First-principles data

formula, space group, case, theory, remark, result
Na₂TiBr₆ (sodium titanium bromide), "R3̄, No. 148", (0001)-oriented surface, band alignment in G0W0 (on r²SCAN's bands), -, E_vac − E_VBM at the G0W0 level 8.59 eV; surface electron affinity from one-shot GW 5.09 eV
zirconium tungstate (210), "P2₁3, No. 198", -, band alignment in G0W0 (on r²SCAN's bands), a learned potential puts a cut that couldn't be used 0.22 J/m² lower, E_vac − E_VBM at the G0W0 level 9.81 eV; surface one-shot GW electron affinity at the most stable facet 3.80 eV